Compound; Space group; Theory; Result
fcc Ag; -; PET-OMat-S (machine-learned potential); "cell volume V 71.46 Å³; number of atoms in the cell 4; volume per atom 17.86 Å³"
As2AlB3N6; P3m1; PBE+D3(BJ); cell volume V (Z = 1) 130.4 Å³